Simulation summary

DFT-PBEsol run on Mn2FeIr2CoGa2 (P-4m2, tetragonal) finished: bulk modulus = 232 GPa